DFT results

HSE06 hybrid DFT predicts that tetragonal Ba2 Mn1 Nb1 O6 (I4/mmm) has a size of the largest magnetic moment inside any manganese atomic sphere of 3.33 μB.